DFT results

At the PET-MAD-S 1.6+D3(BJ) (machine-learned potential) level, rhombohedral ZrSe2 [No. 166] shows an elastic constant C44 of 5.98 GPa and a Poisson's ratio (Hill average) of 0.265.

At the r2SCAN+rVV10 level, YPt3 (111)/InGaO3 (0001) shows a shortest distance across of 2.18 Å and an interface dipole of -0.44 eV.